Ba2SrPd4Sb3 (P-4m2) | r²SCAN+rVV10 | number of 5p electrons per barium atom in filled states: 6.0 | band center ε_5p − EF of occupied Ba states: -13.69 eV | number of 4d electrons per palladium atom in filled states: 9.5 | band center ε_4d − EF of occupied Pd states: -3.02 eV | number of 5s electrons per antimony atom in filled states: 1.7 | band center ε_5s − EF of occupied Sb states: -9.62 eV